First-principles data

According to r2SCAN+rVV10, K₃Tl₃PbBr₈ (space group R3̄m) has a density-of-states mass of conduction electrons of 1.6 m0, a CB effective density of states at 300 K of 5.2e+19 cm⁻³, an energy separation to the next conduction band of 0.16 eV, a hole effective mass mp* of 1.6 m0, a mh* (DOS) of 1.6 m0 and an effective density of states at the valence band edge at 300 K of 5.3e+19 cm⁻³. At the r2SCAN+rVV10 level, ZnIn₂Te₃Se (space group P1) shows a density-of-states mass of conduction electrons of 0.17 m0, a CB effective density of states at 300 K of 1.7e+18 cm⁻³, an energy separation to the next conduction band of 0.57 eV, a hole effective mass mp* of 0.50 m0, a mh* (DOS) of 1.0 m0 and an effective density of states at the valence band edge at 300 K of 2.7e+19 cm⁻³. According to r2SCAN+rVV10, Tl₂AgBr₂Cl₂ (space group Pmm2) has a density-of-states mass of conduction electrons of 9.8 m0, a CB effective density of states at 300 K of 7.7e+20 cm⁻³, an E(next same-spin CB) − E(lowest CB) of 2.87 eV, a hole effective mass mp* of 0.54 m0, a mh* (DOS) of 0.51 m0 and an effective density of states at the valence band edge at 300 K of 9.2e+18 cm⁻³. At the r2SCAN+rVV10 level, Ba₃Bi₂ (space group R3̄c) shows a density-of-states mass of conduction electrons of 0.20 m0, a CB effective density of states at 300 K of 2.3e+18 cm⁻³, an energy separation to the next conduction band of 0.94 eV, a hole effective mass mp* of 1.5 m0, a mh* (DOS) of 5.4 m0 and an effective density of states at the valence band edge at 300 K of 3.2e+20 cm⁻³. At the r2SCAN+rVV10 level, C₂₈H₃₂NiP₂S₂ (space group P1̄) shows a density-of-states mass of conduction electrons of 8.9 m0, a CB effective density of states at 300 K of 6.7e+20 cm⁻³, an energy separation to the next conduction band of 0.40 eV, a mh* (DOS) of 18 m0, an effective density of states at the valence band edge at 300 K of 2e+21 cm⁻³ and an energy separation ΔE to the next valence band of 0.38 eV. According to r2SCAN+rVV10, C₁₂H₈B₂Br₂O₂ (space group P2₁/c) has a density-of-states mass of conduction electrons of 5.4 m0, a CB effective density of states at 300 K of 3.2e+20 cm⁻³, an energy separation to the next conduction band of 0.00 eV, a hole effective mass mp* of 4.5 m0, a mh* (DOS) of 5.9 m0 and an effective density of states at the valence band edge at 300 K of 3.6e+20 cm⁻³. At the r2SCAN+rVV10 level, LiRaAs (space group P6₃/mmc) shows a density-of-states mass of conduction electrons of 0.22 m0, a CB effective density of states at 300 K of 2.5e+18 cm⁻³, an energy separation to the next conduction band of 1.40 eV, a hole effective mass mp* of 0.68 m0, a mh* (DOS) of 1.1 m0 and an effective density of states at the valence band edge at 300 K of 2.8e+19 cm⁻³. According to DFT (r2SCAN), copper(II) fluoride (space group Pbcn) has a density-of-states mass of conduction electrons of 10 m0, a CB effective density of states at 300 K of 8.1e+20 cm⁻³, an E(next same-spin CB) − E(lowest CB) of 0.00 eV, a hole effective mass mp* of 14 m0, a mh* (DOS) of 14 m0 and an effective density of states at the valence band edge at 300 K of 1.3e+21 cm⁻³. According to r2SCAN+U+rVV10, Mn(NH₃)₂I₂ (space group C2/m) has a density-of-states mass of conduction electrons of 1.2 m0, a CB effective density of states at 300 K of 3.3e+19 cm⁻³, an E(next same-spin CB) − E(lowest CB) of 0.05 eV, a hole effective mass mp* of 2.1 m0, a mh* (DOS) of 3.3 m0 and an effective density of states at the valence band edge at 300 K of 1.5e+20 cm⁻³. According to r2SCAN+rVV10, C₁₂H₂₀O₂ (space group P2₁) has a density-of-states mass of conduction electrons of 6.2 m0, a CB effective density of states at 300 K of 3.9e+20 cm⁻³, an energy separation to the next conduction band of 0.00 eV, a hole effective mass mp* of 8.5 m0, a mh* (DOS) of 6.7 m0 and an effective density of states at the valence band edge at 300 K of 4.3e+20 cm⁻³. At the r2SCAN+rVV10 level, BaTeSe3 (space group Pnma) shows a density-of-states mass of conduction electrons of 0.84 m0, a CB effective density of states at 300 K of 1.9e+19 cm⁻³, an energy separation to the next conduction band of 0.11 eV, a hole effective mass mp* of 0.95 m0, a mh* (DOS) of 4.1 m0 and an effective density of states at the valence band edge at 300 K of 2.1e+20 cm⁻³. According to DFT (r2SCAN), Zr2ON2 (space group P1) has a density-of-states mass of conduction electrons of 0.71 m0, a CB effective density of states at 300 K of 1.5e+19 cm⁻³, an energy separation to the next conduction band of 0.58 eV, a hole effective mass mp* of 2.3 m0, a mh* (DOS) of 4.2 m0 and an effective density of states at the valence band edge at 300 K of 2.2e+20 cm⁻³. At the DFT (r2SCAN) level, Rb₄ZnSi₂O₇ (space group P1̄) shows a density-of-states mass of conduction electrons of 0.52 m0, a CB effective density of states at 300 K of 9.4e+18 cm⁻³, an energy separation to the next conduction band of 1.81 eV, a hole effective mass mp* of 9.2 m0, a mh* (DOS) of 15 m0 and an effective density of states at the valence band edge at 300 K of 1.4e+21 cm⁻³. At the r2SCAN+U+rVV10 level, Cr2AmF12 (space group P-1) shows a density-of-states mass of conduction electrons of 18 m0, a CB effective density of states at 300 K of 1.9e+21 cm⁻³, an E(next same-spin CB) − E(lowest CB) of 0.40 eV, an energy offset to the CBM of the other spin channel of 2.05 eV, a hole effective mass mp* of 7.9 m0 and a hole eff. mass (in-plane) of 9.3 m0. According to r2SCAN+U, Ni₂PdTiO₆ (space group R3) has a density-of-states mass of conduction electrons of 7.9 m0, a CB effective density of states at 300 K of 5.6e+20 cm⁻³, an E(next same-spin CB) − E(lowest CB) of 0.00 eV, an energy offset to the CBM of the other spin channel of 0.00 eV, a hole effective mass mp* of 5.5 m0 and a mh* (DOS) of 9.7 m0. At the DFT (r2SCAN) level, Ce₂MnO₂Te₂ (space group C2/m) shows a density-of-states mass of conduction electrons of 1.3 m0, a CB effective density of states at 300 K of 3.8e+19 cm⁻³, an E(next same-spin CB) − E(lowest CB) of 0.14 eV, a hole effective mass mp* of 28 m0, a mh* (DOS) of 17 m0 and an effective density of states at the valence band edge at 300 K of 1.7e+21 cm⁻³. At the r2SCAN+rVV10 level, C₁₀H₁₀Cl₄I₂N₂O₂U (space group C2/m) shows a density-of-states mass of conduction electrons of 29 m0, a CB effective density of states at 300 K of 4e+21 cm⁻³, an energy separation to the next conduction band of 0.13 eV, a hole effective mass mp* of 2.6 m0, a mh* (DOS) of 3.6 m0 and an effective density of states at the valence band edge at 300 K of 1.7e+20 cm⁻³. At the DFT (r2SCAN) level, yttrium selenite (space group P1̄) shows a density-of-states mass of conduction electrons of 2.4 m0, a CB effective density of states at 300 K of 9.3e+19 cm⁻³, an energy separation to the next conduction band of 0.18 eV, a hole effective mass mp* of 4.0 m0, a mh* (DOS) of 5.3 m0 and an effective density of states at the valence band edge at 300 K of 3.1e+20 cm⁻³. At the DFT (r2SCAN) level, Rb₃AuPb₄ (space group Pmmn) shows a density-of-states mass of conduction electrons of 0.77 m0, a CB effective density of states at 300 K of 1.7e+19 cm⁻³, an energy separation to the next conduction band of 0.00 eV, a hole effective mass mp* of 0.57 m0, a mh* (DOS) of 1.8 m0 and an effective density of states at the valence band edge at 300 K of 5.9e+19 cm⁻³. At the r2SCAN+rVV10 level, TlLaTeSe (space group R3m) shows a density-of-states mass of conduction electrons of 2.9 m0, a CB effective density of states at 300 K of 1.2e+20 cm⁻³, an energy separation to the next conduction band of 0.39 eV, a hole effective mass mp* of 0.33 m0, a mh* (DOS) of 0.33 m0 and an effective density of states at the valence band edge at 300 K of 4.7e+18 cm⁻³. At the r2SCAN+U level, Mg₃ZnV₈O₁₆ (space group C2) shows a density-of-states mass of conduction electrons of 10 m0, a CB effective density of states at 300 K of 8.5e+20 cm⁻³, an E(next same-spin CB) − E(lowest CB) of 0.00 eV, a hole effective mass mp* of 5.5 m0, a mh* (DOS) of 7.5 m0 and an effective density of states at the valence band edge at 300 K of 5.1e+20 cm⁻³. At the DFT (r2SCAN) level, TlPb₂InF₈ (space group P2/m) shows a density-of-states mass of conduction electrons of 0.98 m0, a CB effective density of states at 300 K of 2.4e+19 cm⁻³, an energy separation to the next conduction band of 0.87 eV, a hole effective mass mp* of 4.6 m0, a mh* (DOS) of 7.2 m0 and an effective density of states at the valence band edge at 300 K of 4.8e+20 cm⁻³. At the r2SCAN+rVV10 level, Cs₃Mg₂PaS₆ (space group C2/m) shows a density-of-states mass of conduction electrons of 22 m0, a CB effective density of states at 300 K of 2.6e+21 cm⁻³, an energy separation to the next conduction band of 0.19 eV, a hole effective mass mp* of 1.7 m0, a mh* (DOS) of 3.9 m0 and an effective density of states at the valence band edge at 300 K of 2e+20 cm⁻³. According to r2SCAN+U+rVV10, Al₂TiI₂Br₆ (space group C2/m) has a density-of-states mass of conduction electrons of 11 m0, a CB effective density of states at 300 K of 9.1e+20 cm⁻³, an E(next same-spin CB) − E(lowest CB) of 0.50 eV, a mh* (DOS) of 14 m0, an effective density of states at the valence band edge at 300 K of 1.3e+21 cm⁻³ and a spacing between the uppermost valence band and the next one of like spin of 0.10 eV. According to r2SCAN+rVV10, RbKCrS3 (space group C2/c) has a density-of-states mass of conduction electrons of 2.5 m0, a CB effective density of states at 300 K of 9.7e+19 cm⁻³, an E(next same-spin CB) − E(lowest CB) of 0.19 eV, an energy offset to the CBM of the other spin channel of 1.37 eV, a hole effective mass mp* of 3.0 m0 and a mh* (DOS) of 3.6 m0. At the r2SCAN+rVV10 level, C₅H₅BClNO₂ (space group P2₁/c) shows a density-of-states mass of conduction electrons of 6.8 m0, a CB effective density of states at 300 K of 4.4e+20 cm⁻³, an energy separation to the next conduction band of 0.00 eV, a hole effective mass mp* of 16 m0, a mh* (DOS) of 15 m0 and an effective density of states at the valence band edge at 300 K of 1.5e+21 cm⁻³. At the DFT (r2SCAN) level, Cs2RhCl2F4 (space group I4/mmm) shows a density-of-states mass of conduction electrons of 10 m0, a CB effective density of states at 300 K of 8.3e+20 cm⁻³, an E(next same-spin CB) − E(lowest CB) of 1.92 eV, an energy offset to the CBM of the other spin channel of 1.50 eV, a hole effective mass mp* of 5.4 m0 and a mh* (DOS) of 4.6 m0. At the DFT (r2SCAN) level, Cs₂CdSnF₆ (space group P4/mmm) shows a density-of-states mass of conduction electrons of 0.54 m0, a CB effective density of states at 300 K of 9.9e+18 cm⁻³, an energy separation to the next conduction band of 2.83 eV, a hole effective mass mp* of 0.45 m0, a mh* (DOS) of 0.71 m0 and an effective density of states at the valence band edge at 300 K of 1.5e+19 cm⁻³. At the r2SCAN+U+rVV10 level, C14H28CoN2O12 (space group P-1) shows a density-of-states mass of conduction electrons of 6.2 m0, a CB effective density of states at 300 K of 3.9e+20 cm⁻³, an E(next same-spin CB) − E(lowest CB) of 1.13 eV, an energy offset to the CBM of the other spin channel of 0.02 eV, a hole effective mass mp* of 19 m0 and a mh* (DOS) of 6.1 m0. At the r2SCAN+rVV10 level, C₁₀H₂₆O₆P₂Sn (space group P1̄) shows a density-of-states mass of conduction electrons of 4.2 m0, a CB effective density of states at 300 K of 2.1e+20 cm⁻³, an energy separation to the next conduction band of 0.07 eV, a hole effective mass mp* of 4.8 m0, a mh* (DOS) of 5.7 m0 and an effective density of states at the valence band edge at 300 K of 3.4e+20 cm⁻³. According to r2SCAN+rVV10, Cs2RbSrBr5 (space group Immm) has a density-of-states mass of conduction electrons of 0.43 m0, a CB effective density of states at 300 K of 7.1e+18 cm⁻³, an energy separation to the next conduction band of 1.12 eV, a hole effective mass mp* of 1.9 m0, a mh* (DOS) of 7.0 m0 and an effective density of states at the valence band edge at 300 K of 4.6e+20 cm⁻³. At the r2SCAN+rVV10 level, C13H10BrN3 (space group P21) shows a density-of-states mass of conduction electrons of 9.3 m0, a CB effective density of states at 300 K of 7.1e+20 cm⁻³, an energy separation to the next conduction band of 0.00 eV, a hole effective mass mp* of 3.9 m0, a mh* (DOS) of 4.5 m0 and an effective density of states at the valence band edge at 300 K of 2.4e+20 cm⁻³.